Computed values

CsIBrF [I4/mmm]; r²SCAN; enthalpy of mixing ΔH_mix from the P4/mmm end members CsI2F and CsBr2F: -13.66 meV per atom